{"formula": "Fe2ScSnO6", "sg": "P1", "xc": "r2SCAN+U and HSE06", "remark": "signs depend on the cell's orientation", "e21 coefficient [C m⁻²]": -0.09, "e22 coefficient [C m⁻²]": 0.18, "e23 coefficient [C m⁻²]": -0.01, "e24 coefficient [C m⁻²]": -0.32, "e25 coefficient [C m⁻²]": 0.06, "e26 coefficient [C m⁻²]": -0.07}
{"formula": "wurtzite AlAs", "sg": "P63mc", "case": "Eu on Al's site", "xc": "r2SCAN with HSE06 band edges", "unpaired electron count at charge 0": 6, "unpaired electron count at charge -1": 7}
{"formula": "Cc Cu2SiS3(010) grown on I41/amd TiO2(101)", "xc": "r2SCAN+rVV10 with HSE06 band edges", "valence band offset (Cu2SiS3 relative to TiO2) [eV]": 2.70, "conduction band offset (Cu2SiS3 relative to TiO2) [eV]": 1.61}
{"formula": "C13H17NO2Se", "sg": "P-1", "xc": "r2SCAN+rVV10", "ΔE_hull [meV/atom]": 154, "E_coh per atom [eV per atom]": 4.68, "density [g cm⁻³]": 1.54}
{"formula": "LiCo(CO3)(PO4)", "sg": "No. 4", "xc": "r2SCAN+U", "ΔE_hull [meV/atom]": 109, "density [g cm⁻³]": 2.94}
{"formula": "CuPdO3", "sg": "No. 65", "xc": "r2SCAN", "average volume per atom [Å³ per atom]": 10.6}
{"formula": "MnGe3O8", "sg": "No. 65", "xc": "HSE06", "calculated minimum vertical gap between the valence and conduction bands [eV]": 3.33, "calculated band-gap energy (incl. SOC) [eV]": 3.16, "density [g cm⁻³]": 6.00, "decomposition energy ΔEd (compound minus competing phases) [meV/atom]": 2}
{"formula": "W2Ir2PtB5", "sg": "No. 44", "xc": "r2SCAN", "absorption cross section per unit volume of a small sphere in water from 400 to 700 nm [μm²/μm³]": 12, "absorption cross section per unit volume of a small sphere in water from 700 to 1350 nm [μm²/μm³]": 4.9}
{"formula": "Ca4BiPO", "sg": "No. 107", "xc": "r2SCAN", "maximum Pockels coefficient r_max [pm/V]": 1.64, "(n³r)_max [pm/V]": 34.8, "largest electro-optic n³r normalised to the permittivity along the field [pm/V]": 2.43}
{"formula": "HfPd6In5", "sg": "Cmmm", "xc": "r2SCAN", "ε2 at 3 eV excluding the intraband (Drude) term": 10, "ε2 at 5 eV excluding the intraband (Drude) term": 7.8}
{"formula": "SnV2O5", "sg": "Cmcm", "xc": "r2SCAN+U", "average volume per atom [Å³ per atom]": 12.2}
{"formula": "CsRbK4Te2H2", "sg": "No. 139", "case": "uniaxial [110] strain of -1.5%", "xc": "PET-MAD-S 1.6 (machine-learned potential)", "average volume per atom [Å³ per atom]": 32.6}
{"formula": "ZnNiCr4O8", "sg": "Cm", "xc": "r2SCAN+U", "C44 [GPa]": 26.0, "C55 [GPa]": 38.7, "C66 [GPa]": 78.3, "C15 [GPa]": -15.1, "C25 [GPa]": 15.5, "C35 [GPa]": 4.3}
{"formula": "(110) Te2SO7 surface", "sg": "No. 31", "case": "O termination above 2 O, from the bulk band edges", "xc": "HSE06", "E_vac − E_CBM [eV]": 4.12}
{"formula": "SrY3Te4", "sg": "No. 139", "xc": "r2SCAN+rVV10", "minimum plasma energy ħω_p over all directions [eV]": 2.94, "largest plasma energy ħω_p along any direction [eV]": 4.94, "a-axis plasma frequency [eV]": 4.94, "ωp (E ∥ b) [eV]": 4.94, "c-axis plasma energy ħω_p [eV]": 2.94, "rms Fermi velocity [10⁵ m/s]": 6.92}
{"formula": "Ta4Mo", "sg": "I4/m", "xc": "r2SCAN", "formation energy from the elements [eV per atom]": -0.10}
{"formula": "Pm-3m TmIn3(110) on an I4/m Zr5Te4(100) substrate", "xc": "r2SCAN+rVV10", "interfacial work of separation [J m⁻²]": 1.11, "minimum distance across the interface d_min [Å]": 2.90, "Φ(TmIn3) − Φ(Zr5Te4) [eV]": 0.00524}
{"formula": "Cs2AgSbI6", "sg": "Fm-3m", "xc": "r2SCAN+rVV10", "ΔE_hull [meV/atom]": 14, "E_coh per atom [eV per atom]": 2.57, "density [g cm⁻³]": 4.95, "energy of formation including the spin-orbit interaction [eV per atom]": -0.933}
{"formula": "ordered Sr0.5Ca1.5Pd", "sg": "No. 12", "xc": "r2SCAN+rVV10", "C11 [GPa]": 41.0, "C12 [GPa]": 21.0, "C13 [GPa]": 17.4, "C22 [GPa]": 46.2, "C23 [GPa]": 23.4, "C33 [GPa]": 42.2}
{"formula": "Rb2PtCl6", "sg": "No. 225", "case": "electron trapped by its own lattice distortion", "xc": "r2SCAN+rVV10", "EST [eV]": 0.26, "depth of the level below the bottom of the conduction band [eV]": 1.16, "lattice deformation energy [eV]": 0.90}
{"formula": "MgZnIn2", "sg": "R-3m", "xc": "r2SCAN", "real permittivity ε′ at 633 nm": -34, "ε″(633 nm)": 30}
{"formula": "KTiVF6", "sg": "No. 15", "xc": "HSE06", "calculated minimum vertical gap between the valence and conduction bands [eV]": 2.86}
{"formula": "K2GeCl4F2", "sg": "No. 12", "xc": "r2SCAN", "hole effective mass along b [m₀]": 0.99, "effective mass of holes in the c direction [m₀]": 1.4, "effective mass of holes normal to the (100) plane [m₀]": 23}
{"formula": "Pd12Au3Sn", "sg": "P4/mmm", "xc": "r2SCAN", "Fermi-level DOS including spin-orbit effects [per eV per atom]": 0.94}
{"formula": "Mg5Ti2Nb2C3O6", "sg": "No. 194", "xc": "r2SCAN", "formation energy from the elements [eV per atom]": -2.20}
{"formula": "CaMo2O4", "sg": "No. 141", "xc": "HSE06", "maximum site-projected spin moment [μB]": 2.186}
{"formula": "Ti12CuGa3", "sg": "No. 123", "xc": "r2SCAN", "total magnetic moment per atom [μB per atom]": 0.00}
{"formula": "Mg2Cd2S3Se", "sg": "No. 35", "xc": "PBEsol", "static relative permittivity": 8.2}
{"formula": "Co7Ni2", "sg": "No. 63", "xc": "r2SCAN", "density [g cm⁻³]": 9.22, "decomposition energy ΔEd (compound minus competing phases) [meV/atom]": 21, "E_coh per atom [eV per atom]": 4.71, "D(EF) [per eV per atom]": 0.75}
{"formula": "Ag2CuSbS4", "sg": "No. 121", "case": "n-type carriers", "xc": "r2SCAN + SOC", "remark": "The undoped crystal's own electrons and holes change the coefficient by 10 μV/K or more up to 10¹⁸ per cm³ at 300 K, up to 10¹⁹ at 600 K and up to 10²⁰ at 900 K, and the second set's often at heavier doping and lower temperature too. Those values hang on the gap, and on giving electrons and holes the same relaxation time. r2SCAN usually makes a gap too narrow. HSE06 gives these bands a gap of 0.68 eV", "absolute Seebeck coefficient S(T = 900 K) at doping level N = 1e+18 cm⁻³ [uV/K]": -63, "absolute Seebeck coefficient S(T = 900 K) at doping level N = 1e+19 cm⁻³ [uV/K]": -79, "absolute Seebeck coefficient S(T = 900 K) at doping level N = 1e+20 cm⁻³ [uV/K]": -148}
{"formula": "Pd6AsS", "sg": "No. 5", "xc": "HSE06", "total magnetic moment per atom [μB per atom]": 0.00}
{"formula": "SrAl4O7", "sg": "C2/c", "case": "O 1s core level, reference: IrO2, in space group 136", "xc": "r2SCAN", "core-level binding energy referenced to the VBM [eV]": 529.18, "shift in binding energy [eV]": -0.82, "initial-state shift [eV]": -3.66, "final-state screening contribution to the chemical shift [eV]": 2.84}